DFT results

Within PBEsol, Cu₅As (Cmmm) is found to have a min. optical phonon freq. at Γ (imag. as negative) of 105.6 cm⁻¹.
Within PBEsol, AlYC (Cmcm) is found to have a min. optical phonon freq. at Γ (imag. as negative) of 158.6 cm⁻¹, a total EPC strength λ of 0.166 and a 300 K electron mean free path of 20.27 nm.
Within HSE06, B₂PAs (P4̄m2) (+1.5% biaxial strain in the (100) plane, other dimensions held) is found to have a min. optical phonon freq. at Γ (imag. as negative) of 261.6 cm⁻¹.
Ga₂TiMg (P4/mmm) (-0.8% uniaxial strain along [001]) was studied in PET-OMAD-S (machine-learned potential), where its min. optical phonon freq. at Γ (imag. as negative) equals 140.5 cm⁻¹.
AuCrZr₂ (Fm3̄m) was studied in HSE06 (remark: doubtful: a missing or small moment may come from starting with too little spin, or none), where its min. optical phonon freq. at Γ (imag. as negative) equals 137.6 cm⁻¹.
wurtzite cadmium(II) telluride (+3% shear strain between [11-20] and [1-100]) was studied in bond-order (force field), where its min. optical phonon freq. at Γ (imag. as negative) equals 45.94 cm⁻¹.
arsenic sulfoiodide (P2₁/m) was studied in r²SCAN+D3(BJ), where its min. optical phonon freq. at Γ (imag. as negative) equals -45.78 cm⁻¹.
Within r2SCAN, Ga₃Ni₂Co (P4/mmm) (at 6 GPa) is found to have a min. optical phonon freq. at Γ (imag. as negative) of 117.9 cm⁻¹.
KRb₂TeH (P4/mmm) (+2% uniaxial strain along [100]) was studied in r2SCAN, where its min. optical phonon freq. at Γ (imag. as negative) equals 35.61 cm⁻¹, its relative permittivity ε_r (electronic contribution, averaged over directions) equals 3.560 and its orientationally averaged refractive index in the long-wavelength limit equals 1.887.
CdHg₄SeTe₄ (R3m) was studied in Stillinger-Weber (force field), where its min. optical phonon freq. at Γ (imag. as negative) equals 23.49 cm⁻¹.
Within Stillinger-Weber (force field), Hg3Zn4S7 (I-4m2) is found to have a min. optical phonon freq. at Γ (imag. as negative) of 28.58 cm⁻¹.
Within r2SCAN, InAl₄P₃Se₃ (Pmm2) is found to have a min. optical phonon freq. at Γ (imag. as negative) of 51.36 cm⁻¹, a relative permittivity ε_r (electronic contribution, averaged over directions) of 6.586 and an orientationally averaged refractive index in the long-wavelength limit of 2.566.
InIr₂Ti (Fm3̄m) was studied in r2SCAN, where its min. optical phonon freq. at Γ (imag. as negative) equals 81.62 cm⁻¹.
Measurements on SrTe (Fm-3m) at ambient pressure find a refractive index of 2.41 (at 589 nm). strontium monotelluride (P6₃/mmc) (at 1.5 GPa) was studied in PBEsol, where its min. optical phonon freq. at Γ (imag. as negative) equals 85.20 cm⁻¹, its relative permittivity ε_r (electronic contribution, averaged over directions) equals 6.262, its orientationally averaged refractive index in the long-wavelength limit equals 2.502 and its refractive index difference n_e − n_o equals 0.001.
NiRh₂LaB (P4/mmm) was studied in MACE-MPA-0 (machine-learned potential), where its min. optical phonon freq. at Γ (imag. as negative) equals 16.27 cm⁻¹.
Mg₈SeSTe₆ (Pm) (+2% uniaxial strain along [010]) was studied in PET-MAD-S 1.6+D3(BJ) (machine-learned potential), where its min. optical phonon freq. at Γ (imag. as negative) equals 43.36 cm⁻¹.
Within CHGNet 0.3.0 (machine-learned potential), L12 Pt₃V (-1.5% uniaxial strain along [001]) is found to have a min. optical phonon freq. at Γ (imag. as negative) of 50.06 cm⁻¹.
PtV (P4/mmm) (+1.5% biaxial strain in the (100) plane) was studied in HSE06, where its min. optical phonon freq. at Γ (imag. as negative) equals 160.3 cm⁻¹.
Within PET-MAD-S 1.6 (machine-learned potential), hcp elemental ruthenium (+2% uniaxial strain along [1-100]) is found to have a min. optical phonon freq. at Γ (imag. as negative) of 186.0 cm⁻¹.
Within rev-vdW-DF2, tantalum disulphide (R3̄m) is found to have a min. optical phonon freq. at Γ (imag. as negative) of 220.6 cm⁻¹.
AlNiGe (F4̄3m) (at 16 GPa) was studied in HSE06, where its min. optical phonon freq. at Γ (imag. as negative) equals 256.4 cm⁻¹.
Within HSE06, InFe₂Ta (Fm3̄m) is found to have a min. optical phonon freq. at Γ (imag. as negative) of 167.2 cm⁻¹.
Within PBEsol, ordered Ge₀.₃₇₅Si₀.₆₂₅ (R3m) is found to have a min. optical phonon freq. at Γ (imag. as negative) of 58.33 cm⁻¹.
Within PET-OMat-S (machine-learned potential), PtPd2Ag6 (C2/m) is found to have a min. optical phonon freq. at Γ (imag. as negative) of 61.30 cm⁻¹.